r2SCAN run on CdInAlSe4 [I-4] finished: bulk modulus = 34 GPa
r2SCAN+rVV10 run on rhombohedral CsLaZn2Br8 [R-3] finished: hole effective mass in the ab plane = 4.1 m_0
r2SCAN run on monoclinic InGa2AlO6 [C2/c] finished: In 5s electron count per atom (filled states) = 0.5, band center ε_5s − E_VBM of occupied In states = -5.09 eV, In 5p electron count per atom (filled states) = 0.7, band center ε_5p − E_VBM of occupied In states = -3.40 eV, Ga 4s electron count per atom (filled states) = 0.5, band center ε_4s − E_VBM of occupied Ga states = -5.86 eV
r2SCAN run on NaLi2Np3Se6 [C2/m] finished: effective mass of electrons along the crystallographic b axis = 0.33 m_0, effective mass of electrons at an angle of 19° to the normal of the ab plane = 0.47 m_0, effective electron mass at 19° to the a direction = 0.73 m_0
r2SCAN and HSE06 run on monoclinic Cs2KMn(CN)6 [P21/c] finished: ε_inf = 2.31, ionic contribution to the dielectric constant = 2.96, index of refraction (n) = 1.52, Δn = 0.018, below-bandgap Fresnel reflectance = 0.043, electronic polarizability volume = 25.7 Å³ per formula unit
r2SCAN+rVV10 run on Cs2RbGe2Cl7 [C2/m] finished: theoretical band gap = 2.10 eV
r2SCAN run on orthorhombic VRhIr2 [Cmcm] finished: ΔHf = -0.52 eV per atom
HSE06 run on amorphous TiO2, C on Ti's site, mean over sites (remark: this method failed its lab check; a learned potential made the glass; the carrier often lies away from the defect) finished: donor level (+/0) above Ev = 1.14 eV, donor level (+/0) below Ec = 3.10 eV, acceptor level (0/-) above Ev = 3.45 eV, acceptor level (0/-) below Ec = 0.79 eV, double acceptor level (-/2-) above Ev = 3.69 eV, double acceptor level (-/2-) below Ec = 0.55 eV
r2SCAN with HSE06 band edges run on GeSi3 [P-4m2], Al on Ge's site, in the growth that favours it most finished: defect formation energy of the 0 charge state for EF at the valence band edge = 1.16 eV, defect formation energy of the -1 charge state for EF at the valence band edge = 1.18 eV
r2SCAN run on Y3PuS6 [P21/m] finished: net spin moment = 0.00 μ_B/atom
band alignment in G0W0 (on r2SCAN's bands) run on CrVO4-type indium orthophosphate (1 1 2) surface finished: G0W0 ionization potential of the most stable surface = 10.10 eV, EA (G0W0, most stable surface) = 4.38 eV
PBEsol run on Hf3NbCN3 [P4/mmm] finished: electron-phonon resistivity at 300 K = 17.5 μΩ cm
rVV10 run on CdI2-type nickel(IV) oxide, uniaxial [1-100] strain of -1.6% (remark: doubtful: it relaxed to a cell whose proportions differ from the given one's by over 8%; without LO-TO splitting) finished: highest-frequency Γ mode without LO–TO splitting = 619 cm^-1
PBEsol+DMFT at 600 K with a fixed double counting, paramagnetic run on hexagonal YFeCo3B [P6/mmm] finished: theoretical paramagnetic-phase band gap from dynamical mean-field theory = 0.0 eV, largest DMFT instantaneous on-site magnetic moment (z component) = 2.55 Bohr magnetons, largest long-time local moment (z component, paramagnetic DMFT) = 2.20 Bohr magnetons
r2SCAN+rVV10 run on Si23.3Ge10O66.7 glass (remark: a learned potential made the glass) finished: ρ = 2.725 g/cc, tensile modulus = 62.548 GPa, mean coordination of the cations = 4.010, mean bond length ⟨d⟩ = 1.659 Å, formation energy per atom = -2.581 eV per atom
r2SCAN run on CaPtF6 [P-31c] finished: m*_DOS (electrons) = 14 m_0, NC (300 K) = 1.3e+21 cm^-3, energy separation between the two lowest conduction bands = 0.00 eV, valence-band hole effective mass = 7.3 m_0, effective hole mass for density of states calculations = 16 m_0, valence-band effective DOS at 300 K = 1.6e+21 cm^-3
r2SCAN run on monoclinic Cd3O2F2 [P21/c] finished: effective electron mass at 2° to the a direction = 0.25 m_0, effective mass of electrons along the crystallographic b axis = 0.29 m_0, effective mass of electrons at an angle of 2° to the normal of the ab plane = 0.32 m_0
r2SCAN + spin-orbit coupling run on rhombohedral LiVF3 [R3c] finished: spin contribution to the magnetization = 0.64 T
r2SCAN run on monoclinic MnV2Se4 [C2/m] finished: lattice vibrational free energy at 50 K = 31 meV per atom, lattice vibrational free energy at 100 K = 28 meV per atom, lattice vibrational free energy at 200 K = 10 meV per atom, lattice vibrational free energy at 298 K = -19 meV per atom, lattice vibrational free energy at 600 K = -151 meV per atom, lattice vibrational free energy at 1000 K = -385 meV per atom
r2SCAN+U shifted to the HSE06 gap run on orthorhombic CsCeBr4 [Cmcm] finished: long-wavelength index of refraction = 1.62, ε_inf = 2.61, n at 589 nm = 1.64, birefringence in the long-wavelength limit = 0.019, birefringence at a wavelength of 589 nm = 0.020, reciprocal dispersive power = 45
r2SCAN run on 6H-perovskite Ba3ZrIr2O9 finished: reflectance trough wavelength = 470 nm, reflectance at the dip = 14 %
r2SCAN+rVV10 run on orthorhombic ScSI [Pmmn] finished: effective hole mass for density of states calculations = 0.63 m_0, valence-band effective DOS at 300 K = 1.3e+19 cm^-3, VB1–VB2 splitting = 0.27 eV
r2SCAN run on orthorhombic Ho2Rh3Sn5 [Cmc21] finished: atomic volume = 20.8 Å³ per atom
r2SCAN+rVV10 run on wurtzite-structured ZnO(11−20)–CuZn(110) interface finished: interface distance d_int = 2.12 Å
r2SCAN+rVV10 with HSE06 band edges run on tetragonal KAgO(110) covered by cubic SrF2(111) finished: valence band lineup (SrF2 measured from KAgO) = -4.57 eV, conduction band lineup (SrF2 measured from KAgO) = 1.54 eV
r2SCAN+rVV10 run on monoclinic Cs2SnSe3 [C2/m] finished: elastic tensor component C46 = -0.5 GPa
r2SCAN run on tetragonal Ni15IrGe4 [P4/mmm] finished: DOS at the Fermi level (SOC included) = 0.76 per eV per atom
r2SCAN run on CaCu5-type LaCu5 finished: centre wavenumber of the strongest Raman band = 133 cm^-1
HSE06 run on orthorhombic dicopper tin trisulfide (1 1 0) surface [Cmc21], d_slab = 11.4 Å finished: theoretical band gap = 1.23 eV
r2SCAN run on orthorhombic AlSnO(BO3) [Pnma], absolute temperature 300 K finished: κL = 7.6 W/m-K, monoisotopic lattice thermal conductivity = 7.7 W/m-K, lattice thermal conductivity κL for 100 nm grains = 4.5 W/m-K, lattice thermal diffusivity αL = 3.2 mm²/s, isochoric volumetric heat capacity = 2.34 MJ/(m³ K), heat-capacity-weighted phonon–phonon linewidth in per cent of frequency = 1.3
r2SCAN run on Fr3CuF6 [P-1] finished: net spin moment = 0.00 μ_B/atom
r2SCAN run on monoclinic BaCl2·2H2O [P21/c] finished: hole mass 8° off the c-axis = 3.8 m_0, hole effective mass along b = 7.7 m_0, effective mass of holes at 8° to the bc-plane normal = 8.4 m_0